Simulation summary

formula & space group & method & result \\
\hline
Ga6Al4P8SbAs & Pm & DFT-r2SCAN & cell volume 426.8 Å³; number of formula units Z 1 \\
Ni$_{2}$Al & #140 & SevenNet-0 (machine-learned potential) & volume of the unit cell 147.1 Å³; number of atoms in the cell 12; volume per atom 12.26 Å³ \\